Crystal & Symmetry & System & Functional & Remark & Result \\
\hline
YCo3O6 & C2/m & Y on Co's site, site 4h at 0 0.17 0.5 & HSE06 & - & (0/−) level relative to the valence band maximum 3.06 eV; (0/−) level's depth below the conduction band minimum 1.11 eV; (−/2−) level relative to the valence band maximum 3.24 eV; (−/2−) level's depth below the conduction band minimum 0.93 eV; (2−/3−) level relative to the valence band maximum 3.76 eV; (2−/3−) level's depth below the conduction band minimum 0.41 eV \\
low quartz (silicon dioxide) & - & Mg_Si–Kᵢ pair & PBE0 & the host may rearrange around Mg_Si–K_i(+1); Mg_Si–K_i(+1) may not be converged & (+/0) level relative to the valence band maximum 2.62 eV \\
bixbyite indium sesquioxide & - & W_In–Hᵢ pair & HSE06 & at or just beyond a band edge in HSE06 & (3+/+) level relative to the valence band maximum 2.84 eV; (3+/+) level's depth below the conduction band minimum -0.24 eV \\
Au₃ScO₆ & P1̄ & point defect V_Sc & HSE06 & further charges may be stable & (+/0) level relative to the valence band maximum 0.61 eV; (+/0) level's depth below the conduction band minimum 1.93 eV; (0/−) level relative to the valence band maximum 0.67 eV; (0/−) level's depth below the conduction band minimum 1.86 eV; (−/2−) level relative to the valence band maximum 1.25 eV; (−/2−) level's depth below the conduction band minimum 1.29 eV \\
CaBi6V4O20 & P-1 & Pm on Ca's site & HSE06 & further charges may be stable; 4f levels left out & (+/0) level relative to the valence band maximum 3.01 eV; (+/0) level's depth below the conduction band minimum 0.97 eV \\
rutile TiO2 & P42/mnm & F on O's site next to Mg on Ti's site & r²SCAN & sensitive to the host's soft mode; the host may rearrange around F_O–Mg_Ti(+1) & (+/−) level relative to the valence band maximum -0.37 eV \\
monoclinic HfO2 & P21/c & N on O's site next to interstitial Li & PBE0 & N_O–Li_i(+5) may not be converged & (5+/3+) level relative to the valence band maximum 1.70 eV \\
bixbyite yttrium(III) oxide & - & Hf_Y–Hf_Y pair & HSE06 & - & (2+/+) level relative to the valence band maximum 4.91 eV; (2+/+) level's depth below the conduction band minimum 0.75 eV; (+/0) level relative to the valence band maximum 5.02 eV; (+/0) level's depth below the conduction band minimum 0.64 eV; (0/−) level relative to the valence band maximum 5.33 eV; (0/−) level's depth below the conduction band minimum 0.33 eV \\
Ta₆O₁₃(TeO₃)₂ & P6₃/m & point defect V_O, 12i site at (0.06, 0.63, 0.56) & HSE06 & - & (2+/0) level relative to the valence band maximum 2.56 eV; (2+/0) level's depth below the conduction band minimum 1.77 eV \\
PbTi3O7 & P21/m & interstitial Ti & DD-RSH-CAM & - & (4+/3+) level relative to the valence band maximum 2.75 eV; (4+/3+) level's depth below the conduction band minimum 1.27 eV \\
BaZrN2 & P4/nmm & S on N's site, site 2c at 0.25 0.25 0.68 & HSE06 & - & (+/0) level relative to the valence band maximum 2.07 eV; (+/0) level's depth below the conduction band minimum 0.00 eV \\
BaGe₂ (barium digermanide) & Pnma & point defect V_Ge, 4c site (0.42, 0.25, 0.59) & r2SCAN with HSE06 band edges & - & (2+/+) level relative to the valence band maximum 0.06 eV; (2+/+) level's depth below the conduction band minimum 0.93 eV; (+/0) level relative to the valence band maximum 0.36 eV; (+/0) level's depth below the conduction band minimum 0.63 eV \\